r²SCAN run on PdTi6S12 (space group C2/m) finished: single-crystal elastic constant C11 = 64.7 GPa, single-crystal elastic constant C12 = 19.7 GPa, single-crystal elastic constant C13 = 40.5 GPa, single-crystal elastic constant C22 = 153 GPa, single-crystal elastic constant C23 = 36.4 GPa, single-crystal elastic constant C33 = 111 GPa
r2SCAN+rVV10 run on C8H4O8Pb2 (space group P-1) finished: single-crystal elastic constant C44 = 22.7 GPa, single-crystal elastic constant C55 = 15.2 GPa, single-crystal elastic constant C66 = 31.2 GPa, single-crystal elastic constant C14 = 4.6 GPa, single-crystal elastic constant C15 = 11.8 GPa, single-crystal elastic constant C16 = 6.3 GPa
r²SCAN run on MgCu2Au2 (space group C2/m) finished: single-crystal elastic constant C46 = -2.0 GPa
r²SCAN run on SnCu2CaS4 (space group I-42m) finished: single-crystal elastic constant C11 = 86.2 GPa, single-crystal elastic constant C12 = 62.9 GPa, single-crystal elastic constant C13 = 56.4 GPa, single-crystal elastic constant C33 = 62.2 GPa, single-crystal elastic constant C44 = 18.6 GPa, single-crystal elastic constant C66 = 21.5 GPa